First-principles data

PtTe<sub>2</sub> (platinum ditelluride) in R-3m by r2SCAN+rVV10 -> unit cell volume (hexagonal axes, Z = 3) 244.2 Å³, volume per atom 27.13 Å³
Al<sub>4</sub>Ca<sub>2</sub>In<sub>3</sub>Li in P-4m2 by r²SCAN -> unit cell volume 231.7 Å³, number of atoms in the cell 10
ordered Al<sub>0.75</sub>Ga<sub>0.25</sub>N in P-43m by GGA-PBE -> unit cell volume (8 atoms) 87.56 Å³
thortveitite-type manganese pyrovanadate by GGA-PBEsol -> unit cell volume 265.2 Å³, number of atoms in the cell 22, volume per atom 12.05 Å³